Simulation summary

formula & space group & theory & remark & result \\
\hline
MnCrN2 & No. 194 & r2SCAN meta-GGA & - & net magnetic moment 0.00 μB per formula unit \\
karelianite (vanadium(III) oxide) & - & DFT-LDA & other calculations of this phase find no net moment & magnetic moment per formula unit 1.87 μB \\
Ru5Al2 & No. 166 & PBEsol+SOC & another spin order may be lower & total magnetic moment 1.62 μB/formula unit \\
Rh31Sb & No. 221 & r2SCAN meta-GGA & - & total magnetic moment 0.00 μB per formula unit \\
Mn2Fe2NiPd2 & No. 107 & r2SCAN-L & another spin order may be lower & net magnetic moment 10.02 μB per formula unit \\
Li2Mn3AlO8 & No. 12 & r2SCAN+U & the magnetic order is undecided & magnetic moment 0.00 μB/formula unit \\
ZrMn6Ge5Si & No. 187 & r2SCAN meta-GGA & - & net moment 0.00 μB/formula unit \\
Ba2RhH4 & No. 139 & r2SCAN meta-GGA & - & total magnetic moment 0.00 μB per formula unit \\
Cr2As & No. 129 & DFT-LDA & doubtful; other calculations of this phase find no net moment & total spin moment 0.63 μB/formula unit \\
AgIn2MoS2 & No. 187 & r2SCAN+rVV10 & - & net magnetic moment 0.00 μB per formula unit \\
Na3Ba2V2Se8 & No. 81 & r2SCAN meta-GGA & - & magnetic moment 0.00 μB/formula unit \\
rubidium lithium molybdate & No. 9 & r2SCANh & - & magnetic moment 0.00 μB/formula unit \\
tetragonal yttrium oxychloride & - & r2SCAN meta-GGA & - & total spin moment 0.00 μB/formula unit \\
Cr2HfTiN4 & P2/m & WC & another spin order may be lower & net magnetic moment 4.11 μB per formula unit \\
pyrochlore Ca2Ru2O7 & - & HSE06 hybrid DFT & - & magnetic moment 0.00 μB/formula unit \\
MgMoN2 & No. 166 & r2SCAN meta-GGA & - & magnetic moment per formula unit 0.00 μB \\
hexagonal Mn3Ge & - & HSE06 hybrid DFT & - & magnetic moment 12.69 μB per formula unit \\
MgIn & No. 187 & r2SCAN meta-GGA & - & magnetic moment per formula unit 0.00 μB \\
GaN2Cl3 & P63mc & r2SCAN+D4 & - & magnetic moment per formula unit 0.00 μB \\
Ca4La & No. 166 & r2SCAN meta-GGA & - & magnetic moment per formula unit 0.00 μB \\
Er2WOs3 & No. 194 & DFT (PBE) & 4f moments left out & net magnetic moment 0.00 μB per formula unit \\
sodium metaaluminate & No. 194 & r2SCAN meta-GGA & - & magnetic moment 0.00 μB per formula unit \\
B2S2O9 & C2 & r2SCAN+rVV10 & - & magnetic moment per formula unit 0.00 μB \\
copper zirconate & No. 146 & DFT (PBEsol) & not the ground state & total spin moment 0.00 μB per formula unit \\
Sc3Pt3AlSi2 & No. 189 & r2SCAN meta-GGA & - & magnetic moment 0.00 μB per formula unit \\
AuSiNS & P4/nnc & r2SCAN+rVV10 & - & total spin moment 0.00 μB per formula unit \\
Mo5Ge3 & No. 193 & optB88-vdW & - & total magnetic moment per formula unit 0.00 μB \\
Ca3Lu2Ta2Mo3O20 & No. 13 & HSE06 hybrid DFT & - & total magnetic moment per formula unit 0.00 μB \\
Cr2VNb2N5 & No. 1 & DFT (PBEsol) & doubtful; another spin order may be lower & magnetic moment 3.66 μB/formula unit \\
FeS2O6F2 & No. 2 & r2SCAN+U & - & total magnetic moment per formula unit 4.00 Bohr magnetons \\
ScBiRu2O6 & No. 146 & HSE06 hybrid DFT & another spin order may be lower & magnetic moment per formula unit 2.0 μB \\
ZnTeSe2 & I-43m & r2SCAN meta-GGA & - & net magnetic moment 0.00 μB per formula unit \\